r²SCAN+D3(BJ) gives diindium selenide [P-3m1, #164] a conventional cell volume of 80.90 Å³ and a number of formula units Z of 1.
DFT-PBEsol predicts that L12 cerium trialuminide has a volume of the unit cell (4 atoms) of 79.39 Å³ and a volume per atom of 19.85 Å³.
DFT-r2SCAN predicts that Pt3Sr2GeSi4 [P-4m2, #115] has a cell volume V of 186.3 Å³ and a number of formula units Z of 1.
MACE-MPA-0 (machine-learned potential) predicts that GaAlP2 [Cm] has a cell volume (24 atoms) of 502.2 Å³ and a volume per atom of 20.92 Å³.
AM05 gives cubic barium metastannate [Pm-3m, #221] a cell volume V of 71.94 Å³, a number of atoms in the cell of 5 and a volume per atom of 14.39 Å³.
DFT-PBEsol predicts that Au2Rh2Pb4CN [I4/mmm, #139] has a cell volume V of 403.1 Å³ and a number of atoms in the cell of 20.
HISS predicts that AuCa2O2Cl [R-3m, #166] has a unit cell volume (hexagonal axes, Z = 3) of 339.5 Å³.
DFT-PBEsol gives TiHfSn2O6 [Amm2, #38] a unit cell volume of 265.9 Å³, a number of formula units Z of 2 and a volume per atom of 13.30 Å³.
PET-OMat-S (machine-learned potential) gives Al6N5Sb [Cm, #8] a conventional cell volume of 312.4 Å³, a number of atoms in the cell of 24 and a volume per atom of 13.02 Å³.
DFT-r2SCAN gives Rh5B4 [P6_3/mmc, #194] a unit cell volume of 194.1 Å³ and a number of formula units Z of 2.
r²SCAN+rVV10 gives zinc-blende CdS [F-43m] a volume of the unit cell of 200.3 Å³ and a number of atoms in the cell of 8.
HSEsol predicts that NbI5 [P-1] has a volume of the conventional unit cell of 463.3 Å³ and a number of atoms in the cell of 12.
DFT-PBEsol gives Al7P2As3Sb2 [R3m, #160] a unit cell volume (hexagonal axes) of 1004 Å³ and a number of atoms in the cell of 42.
Stillinger-Weber (force field) predicts that Cd6Hg2S7Se [P3m1, #156] has a unit cell volume of 404.1 Å³ and a number of formula units Z of 1.
r²SCAN+D4 gives Ti4Sb7Se17 [P1, #1] a conventional cell volume of 1540 Å³, a number of atoms in the cell of 56 and a volume per atom of 27.50 Å³.
DFT-r2SCAN predicts that Al2Tc3Si4 [C2, #5] has a unit cell volume of 237.2 Å³ and a number of formula units Z of 2.
r²SCAN+rVV10 predicts that Bi6NiY5La2SrS2 [P6_3mc, #186] has a unit cell volume of 979.9 Å³ and a number of atoms in the cell of 34.
SevenNet-l3i5 (machine-learned potential) predicts that L12 Ga3Np has a cell volume V of 77.83 Å³ and a number of formula units Z of 1.
DFT-PBE gives Ga3AlP3As [Cm] a volume of the conventional unit cell of 344.4 Å³, a number of formula units Z of 2 and a volume per atom of 21.52 Å³.
DFT-r2SCAN gives KCs3F4 [Pm-3m, #221] a volume of the conventional unit cell of 204.5 Å³, a number of formula units Z of 1 and a volume per atom of 25.57 Å³.
DFT-PBEsol gives AgCuBr2 [R3m, #160] a conventional cell volume (hexagonal axes, Z = 3) of 300.9 Å³.
SCAN+rVV10 gives GaRbGeBr6 [P312, #149] a unit cell volume of 307.4 Å³ and a number of atoms in the cell of 9.
r²SCAN+D3(BJ)-ATM gives ordered AlAs0.8Sb0.2 [Imm2, #44] a unit-cell volume (20 atoms) of 476.5 Å³.
r²SCAN+rVV10 gives Zr2Y3N4 [P-3m1, #164] a volume of the conventional unit cell of 135.9 Å³, a number of formula units Z of 1 and a volume per atom of 15.10 Å³.
revPBE+D3 predicts that α-indium monochloride has a conventional cell volume of 1844 Å³, a number of atoms in the cell of 64 and a volume per atom of 28.82 Å³.
rev-vdW-DF2 gives vanadium digermanide [I4/mmm, #139] a unit-cell volume of 87.84 Å³ and a number of formula units Z of 2.
PET-OMat-S (machine-learned potential) gives CdMnPb2O4 [P4/mmm, #123] (remark: doubtful: it relaxed to a cell whose proportions differ from the given one's by over 8%) a unit-cell volume (8 atoms) of 136.4 Å³.
SCAN gives copper zinc silicon selenide [P-42m, #111] a unit cell volume (Z = 1) of 167.5 Å³ and a volume per atom of 20.94 Å³.
DFT-PBEsol gives SnZr3N [Cmcm, #63] a volume of the conventional unit cell of 358.1 Å³ and a number of formula units Z of 4.
DFT-r2SCAN predicts that VMnS3 [R-3, #148] has a cell volume (hexagonal axes, Z = 6) of 530.7 Å³.
DFT-r2SCAN predicts that silicon(IV) sulfide [Pmna, #53] has a volume of the conventional unit cell of 293.9 Å³ and a number of formula units Z of 4.
SCAN gives Ta2MoO8 [Cmm2] a volume of the unit cell (Z = 2) of 303.1 Å³.